First-principles data

formula; symmetry; method; remark; result
TbEr3Br6; P2/m, #10; r²SCAN+rVV10; 4f moments left out; magnetic moment 0.00 μB per formula unit
Th2N2H; P-3m1, #164; r²SCAN; -; magnetic moment 0.00 μB per formula unit
NaCuTe; F-43m, #216; r²SCAN+rVV10; -; total magnetic moment 0.00 μB per formula unit
GeAsTe; R-3m, #166; r²SCAN+rVV10; -; total spin moment 0.00 μB/formula unit
PdCoNi6; P4/mmm, #123; PBE; -; total magnetic moment per formula unit 6.12 μB
La2ZnIrO6; P21/c; PBEsol; -; net moment 0.92 μB/formula unit
K3PrO3; C2/m, #12; r²SCAN; 4f moments left out; magnetic moment 0.00 μB/formula unit
lutetium oxyiodide (LuOI); P4/nmm, #129; r²SCAN+rVV10; -; total magnetic moment 0.00 μB per formula unit